Calculated properties

Crystal, Space group, System, Theory, Remark, Result, observed
In2Mg3S6, R3, -, r2SCAN and r2SCAN+rVV10, signs depend on the cell's orientation, electrons' part of the Pockels coefficient (r13) 0.54 pm/V; electrons' part of the Pockels coefficient (r11) -1.30 pm/V; electrons' part of the Pockels coefficient (r33) -1.10 pm/V; electrons' part of the Pockels coefficient (r51) 0.54 pm/V; electrons' part of the Pockels coefficient (r22) -0.03 pm/V; electrons' part of the Pockels coefficient (r41) 0.00 pm/V, -
BaAgAuGa2, Imm2, -, DFT (r2SCAN), -, shear modulus 20.9 GPa; Young's modulus 56.3 GPa; Poisson ratio 0.35; density 8.32 g/cm³; hydrostatic bulk modulus 62.2 GPa; universal anisotropy index 0.92, -
PdRhY2, Fm-3m, -, DFT (PBEsol), -, "density of states within about 0.2 eV of the Fermi level 0.522 states/eV per atom; mean Fermi velocity 6.483 10⁵ m/s; Drude plasma energy (mean over directions) 5.646 eV; resistivity times mean free path, ρλ (mean over directions) 10.72 10⁻¹⁶ Ω m²", -
Ba3In2Sn2, Immm, -, hybrid DFT (HSE06), -, calculated band gap 0.0 eV, -
V3Mn2Mg10O15, Cm, -, r2SCAN+U, -, Young's modulus 285 GPa, -
beta-TaON, P21/c, -, hybrid DFT (HSE06), -, calculated band gap 3.1 eV, band gap 2.4 eV
Pa2KS3, P63/mmc, -, DFT (r2SCAN), -, net moment 0.2 μB/atom, -
orthorhombic ScAlN2 (100) [wurtzite (11-20)] deposited on hexagonal WSe2 (0001), -, -, r2SCAN+rVV10 with HSE06 band edges, -, valence offset (film less substrate) 0.657 eV; conduction offset (film less substrate) 3.45 eV, -
MgSeO3, Pnma, Mg vacancy, r2SCAN with HSE06 band edges, -, unpaired electrons (charge -1) 1; unpaired electrons (charge -2) 0.00, -
SnGaNi, F-43m, -, DFT (r2SCAN), -, mean Bader basin volume (Ni) 14.8 Å³; mean Bader basin volume (Ga) 16.1 Å³; mean Bader basin volume (Sn) 20.8 Å³, -
PtBrCl3, Cc, -, r2SCAN+rVV10, -, volume 25 Å³/atom, -
FeAl2O4, P1, -, hybrid DFT (HSE06), -, calculated band gap 3.0 eV, -